When Ni75Al25 (Pm-3m, Cu3Au type, zero field, fit with T^2 ln T spin-fluctuation term) is measured, the Sommerfeld coefficient is 10.74 ×10⁻⁴ k_B/K per atom. When La80Ga20 (amorphous, metallic glass) is measured, the Sommerfeld coefficient is 7.3 ×10⁻⁴ k_B/K per atom.